[r2SCAN with spin–orbit coupling] Ca3BN3 [P4/mmm, no. 123], positive charge carriers (holes) (remark: The undoped crystal's own electrons and holes change the coefficient by 10 μV/K or more up to 10¹⁸ per cm³ at 900 K, and the second set's often at heavier doping and lower temperature too. Those values hang on the gap, and on giving electrons and holes the same relaxation time. r2SCAN usually makes a gap too narrow. HSE06 gives these bands a gap of 1.32 eV): (PF/τ)_max (300 K) = 14 ×10¹⁰ W/(m K² s), (PF/τ)_max (600 K) = 27 ×10¹⁰ W/(m K² s), (PF/τ)_max (900 K) = 39 ×10¹⁰ W/(m K² s)
[r2SCAN with spin–orbit coupling] Ba4InNbO8 [Cmmm, no. 65], electron transport: (PF/τ)_max (300 K) = 6.7 ×10¹⁰ W/(m K² s), (PF/τ)_max (600 K) = 17 ×10¹⁰ W/(m K² s), (PF/τ)_max (900 K) = 23 ×10¹⁰ W/(m K² s)
[r2SCAN with spin–orbit coupling] Ba2BiNbO6 [R-3, no. 148], positive charge carriers (holes): (PF/τ)_max (300 K) = 11 ×10¹⁰ W/(m K² s), (PF/τ)_max (600 K) = 32 ×10¹⁰ W/(m K² s), (PF/τ)_max (900 K) = 56 ×10¹⁰ W/(m K² s)
[r2SCAN with spin–orbit coupling] rock-salt ZnO, electron transport: (PF/τ)_max (300 K) = 1.9 ×10¹⁰ W/(m K² s), (PF/τ)_max (600 K) = 5.3 ×10¹⁰ W/(m K² s), (PF/τ)_max (900 K) = 9.6 ×10¹⁰ W/(m K² s)
[r2SCAN with spin–orbit coupling] PtHg4 [Im-3m, no. 229], positive charge carriers (holes) (remark: The undoped crystal's own electrons and holes change the coefficient by 10 μV/K or more up to 10²¹ per cm³ at 300 K, up to 10²¹ at 600 K and up to 10²¹ at 900 K, and the second set's often at heavier doping and lower temperature too. Those values hang on the overlap, and on giving electrons and holes the same relaxation time. HSE06 gives these bands no gap): (PF/τ)_max (300 K) = 5.4 ×10¹⁰ W/(m K² s), (PF/τ)_max (600 K) = 17 ×10¹⁰ W/(m K² s), (PF/τ)_max (900 K) = 26 ×10¹⁰ W/(m K² s)
[HSE06 with spin–orbit coupling] BiCdO2Cl [P21/m, no. 11], positive charge carriers (holes): (PF/τ)_max (300 K) = 8.4 ×10¹⁰ W/(m K² s), (PF/τ)_max (600 K) = 16 ×10¹⁰ W/(m K² s), (PF/τ)_max (900 K) = 24 ×10¹⁰ W/(m K² s)
[HSE06 with spin–orbit coupling] KMg(NH)(NH2) [Pnma, no. 62], electron transport: (PF/τ)_max (300 K) = 2.7 ×10¹⁰ W/(m K² s), (PF/τ)_max (600 K) = 7.4 ×10¹⁰ W/(m K² s), (PF/τ)_max (900 K) = 13 ×10¹⁰ W/(m K² s)
[HSE06 with spin–orbit coupling] Sr5Ge2N6 [C2/c, no. 15], positive charge carriers (holes): (PF/τ)_max (300 K) = 6.9 ×10¹⁰ W/(m K² s)
[HSE06 with spin–orbit coupling] InAlSb2 [P-4m2, no. 115], electron transport: (PF/τ)_max (300 K) = 12 ×10¹⁰ W/(m K² s), (PF/τ)_max (600 K) = 48 ×10¹⁰ W/(m K² s), (PF/τ)_max (900 K) = 100 ×10¹⁰ W/(m K² s)
[r2SCAN with spin–orbit coupling] Zn3O(SO4)2 [Cmcm, no. 63], positive charge carriers (holes): (PF/τ)_max (300 K) = 6.2 ×10¹⁰ W/(m K² s), (PF/τ)_max (600 K) = 10 ×10¹⁰ W/(m K² s), (PF/τ)_max (900 K) = 12 ×10¹⁰ W/(m K² s)
[HSE06 with spin–orbit coupling] ZnBe2Se3 [Cc], electrons: (S²σ/τ)_max at T = 300 K subject to abs(S) ≥ 100 μV/K = 7.6 ×10¹⁰ W/(m K² s)
[HSE06 with spin–orbit coupling] Ba2OI2 [Ibam, no. 72], positive charge carriers (holes): (S²σ/τ)_max at T = 300 K subject to abs(S) ≥ 100 μV/K = 5.0 ×10¹⁰ W/(m K² s)